First-principles data

| Crystal | Space group | Method | Remark | Result |
|---|---|---|---|---|
| CoKCl3 | P63/mmc | PBEsol | other calculations of this phase find no net moment | total spin moment 3.00 μB per formula unit |
| Cd2YbSb2 | P-3m1 | r2SCAN | - | net magnetic moment per formula unit 0.00 μB |